compound, space group, system, theory, remark, result
a-Si36.36N18.18O45.45, -, chlorine replacing oxygen, DFT-HSE06, this method failed its lab check in oxides; a learned potential made the glass; HSE06 spreads holes too much in silica; the carrier often lies away from the defect, "CTL standard deviation across sites, (+1/0), relative to E_VBM 0.17 eV; CTL standard deviation across sites, (0/-1), relative to E_VBM 0.45 eV; CTL standard deviation across sites, (+1/-1), relative to E_VBM 0.25 eV"
PbC12N4H10Br2, P-1, "oxygen replacing nitrogen, site 2i at 0.49 0.56 0.47", DFT-HSE06, further charges may be stable, (+/0) defect level above the top of the valence band 0.93 eV; (+/0) defect level below the bottom of the conduction band 1.56 eV
tungsten digermanide, I4/mmm, -1% biaxial strain in the (001) plane, DFT-HSE06, -, atomic volume 14.7 Å³/atom
CoPbNaH6, F-43m, -, RPA@PBEsol, doubtful: it includes the strain energy of another functional's geometry, E_form 0.05 eV atom⁻¹
CrY2K3Se6, C2/m, -, r²SCAN+rVV10, -, NN Cr–Se separation 2.64 Å; NN Y–Se separation 2.86 Å; NN K–Se separation 3.20 Å
Cd2Rb2OSeS, P-1, -, DFT-HSE06, -, enthalpy of mixing ΔH_mix from the C2/m end members Rb2Cd2OSe2 and Rb2Cd2OS2 1.806 meV atom⁻¹
TaRu3Si2, P4/mmm, -, DFT-r2SCAN, -, NN Ru–Si separation 2.48 Å; NN Ta–Ru separation 2.78 Å
Cd2Ni3Si, R-3m, -, SevenNet-0 (machine-learned potential), -, min. optical phonon freq. at Γ (imag. as negative) 89.96 cm^-1